Calculated properties

Crystal, Space group, Theory, Result
Ga8Ge, Fmmm, DFT (r2SCAN), conventional cell volume (36 atoms) 653.0 Å³
Mo2Nb3GdH4, P4/mmm, DFT (r2SCAN), volume of the unit cell (Z = 1) 124.2 Å³